Task: estimate the r2SCAN+rVV10 result for Pnma YScO$_{3}$(100) deposited on P4mm BaTiO$_{3}$(110), coincidence cell 2.
Answer: ideal work of separation 2.65 J m-2, smallest cross-interface atomic separation 1.98 Å and interfacial dipole energy -0.0554 eV

Task: estimate the r2SCAN+rVV10 result for I$\bar{4}$2d CuInS$_{2}$(110) deposited on P$\bar{4}$m2 Ga$_{2}$AsP(100) [zincblende (110)].
Answer: work of separation W$_{sep}$ 1.65 J m-2, min. cross-interface atomic distance 2.24 Å and dipole at the interface 0.04 eV

Q: What does r2SCAN+rVV10 give for P6$_{3}$/mmc Tc(10$\bar{1}$0) deposited on Cmc2$_{1}$ SrBi$_{2}$Ta$_{2}$O$_{9}$(110) (remark: this method failed a lab check: work of separation)?
A: The ideal work of separation is 1.98 J m-2.

Task: estimate the r2SCAN+rVV10 result for P6$_{3}$/mmc Ti$_{2}$AlN(0001) deposited on Fm$\bar{3}$m TbTe(100).
Answer: ideal work of separation 2.29 J m-2, smallest cross-interface atomic separation 2.71 Å and ΔΦ (film relative to the substrate) 1.62 eV

Task: estimate the r2SCAN+rVV10 result for a RuAl(110) coating on CaO(110) (rock salt structure) (remark: this method failed a lab check: a work of adhesion's change between two substrates).
Answer: ideal work of separation 1.72 J m-2, adhesion energy W$_{ad}$ (capped at twice the metal's surface energy) 1.72 J m-2 and Young's contact angle 111 °

Task: estimate the r2SCAN+rVV10 result for F$\bar{4}$3m GaP(110) deposited on P2$_{1}$/m Bi$_{2}$In$_{4}$S$_{9}$(100).
Answer: ideal work of separation 0.66 J m-2, smallest cross-interface atomic separation 2.30 Å and interfacial dipole energy 0.36 eV

Task: estimate the r2SCAN+rVV10 result for a TiN(001) coating on B-ended ScB$_{2}$(0001) (aluminium diboride structure) (remark: this method failed its lab check).
Answer: ideal work of separation 2.85 J m-2, adhesion energy W$_{ad}$ (capped at twice the metal's surface energy) 2.85 J m-2 and Young's contact angle 53 °

Task: estimate the r2SCAN+rVV10 result for P2$_{1}$ HfZrO$_{4}$(001) [ferroelectric hafnia (100)] deposited on I$\bar{4}$2m Zr$_{3}$GeO$_{8}$(001).
Answer: ideal work of separation 3.38 J m-2, smallest cross-interface atomic separation 2.14 Å and interfacial dipole energy 0.11 eV

Task: estimate the r2SCAN+rVV10 result for W(110) on LaAlO3(11−20) (rhombohedral perovskite structure) (remark: this method failed a lab check: a work of adhesion's change between two substrates).
Answer: ideal work of separation 1.76 J m-2, adhesion energy W$_{ad}$ (capped at twice the metal's surface energy) 1.76 J m-2 and Young's contact angle 123 °

Q: What does r2SCAN+rVV10 give for CoAl(110) on Ti-ended Ti5Si3(0001) (Mn5Si3 structure)?
A: The ideal work of separation is 3.00 J m-2, the adhesion energy W$_{ad}$ (capped at twice the metal's surface energy) is 3.00 J m-2, the Young's contact angle is 83 ° and the separation between the metal and substrate slabs is 1.75 Å.

Q: What does r2SCAN+rVV10 give for Fd$\bar{3}$m ZrW$_{2}$(111) deposited on Fd$\bar{3}$m HfW$_{2}$(111)?
A: The ideal work of separation is 7.38 J m-2, the smallest cross-interface atomic separation is 2.67 Å and the ΔΦ (film relative to the substrate) is 1.37 eV.

Q: What does r2SCAN+rVV10 give for R$\bar{3}$c RhF$_{3}$(0001) deposited on I4$_{1}$22 CdAs$_{2}$(100)?
A: The ideal work of separation is 2.39 J m-2, the smallest cross-interface atomic separation is 1.87 Å and the interfacial dipole energy is 2.61 eV.